[r2SCAN] Ti2FeNiSb2 in R3m: energy above hull = 0.0 meV/atom, cohesive energy = 4.54 eV/atom, density = 7.40 g/cm³, formation energy with spin-orbit coupling = -0.571 eV/atom
[PBEsol] LiAgSnN2 in P-4m2, on the lattice of LiAgPbN2: mean distance to the nearest neighbour = 2.208 Å, mean distance from the Sn site to its 4 nearest neighbours = 2.143 Å
[r2SCAN] Zr5C4N in Immm: colour CIELAB (L*) = 68, colour CIELAB (a*) = 1, colour CIELAB (b*) = 1, colour CIELAB (C*) = 1
[r2SCAN] Hf8Pd3Zn in P4/mmm: resistivity times mean free path along worst axis = 23.5 ×10⁻¹⁶ Ω m²